[GGA-PBEsol] FeCo2Sn [P4/mmm, tetragonal], +1.6% biaxial strain in the (001) plane: computed band gap = 0.00 eV
[r²SCAN] Nb5CrC5 [Cm, monoclinic]: bulk modulus = 237 GPa
[a dielectric-dependent hybrid + spin-orbit coupling] junction between KTaO3 and YIn0.5Sc0.5O3 on a (001) SrTiO3 substrate: hole barrier from the first layer into the second = -0.130 eV, computed first layer's gap = 3.85 eV, computed second layer's gap = 6.55 eV
[r2SCAN+rVV10] ZrTe2Br5 [C2/m], (10-1) surface: surface energy = 0.19 J/m2
[r2SCAN+rVV10] cubic MgPd(110)/α-GaGeTe(0001) interface: shortest distance across = 2.69 Å, interface dipole = 0.14 eV
[r2SCAN, harmonic] V8O [P42/mnm]: top of the phonon spectrum by r2SCAN = 691 cm⁻¹, lowest phonon among the waves that double the cell (negative if imaginary) by r2SCAN = 58 cm⁻¹, ratio of the lowest phonon gap's upper edge to its lower (1 if there is no gap) by r2SCAN = 1.11, harmonic heat capacity per volume at 298 K by r2SCAN = 2.889 MJ/(m³·K)
[r²SCAN] Zn2MnSe3 [Cc, monoclinic], at 300 K: median free path (heat carriers) = 170 nm, median speed (heat carriers) = 2.2 km/s, median lifetime (heat carriers) = 72 ps
[a hydrogen-like model (on r2SCAN+rVV10's band mass)] Ge4TeSe3 [Pmn21], Li on Ge's site (remark: a hydrogen-like estimate): defect's acceptor level, above the valence-band top = 0.00 eV, defect's deepest level, from the nearer band edge = 0.00 eV
[PET-OMat-S (machine-learned potential)] TiTa4Co5 [P4/mmm, tetragonal]: elastic constant C44 = 70.66 GPa, Poisson's ratio (Hill average) = 0.390, longitudinal speed of sound in a polycrystal = 4.474 km/s, transverse speed of sound in a polycrystal = 1.901 km/s, elastic Debye temperature = 265.9 K
[r²SCAN] Ac5OsS4 [C2/m, monoclinic]: magnetic moment = 0.00 μB/atom
[r2SCAN+U and PBEsol+U] ZnW2O6 [Cc, monoclinic]: electronic permittivity = 6.46, ionic permittivity = 25.6, refractive index = 2.54, birefringence = 0.154, reflectance below the gap = 0.189, electronic polarisability = 16.4 Å³ per formula unit
[r²SCAN] TmAl2Ge2 [P-3m1, trigonal]: product of λ and the phonons' mean square energy in r2SCAN, with any correction for spin-orbit coupling = 137 meV², logarithmic mean energy of the phonons that couple in r2SCAN, with any correction for spin-orbit coupling = 14.4 meV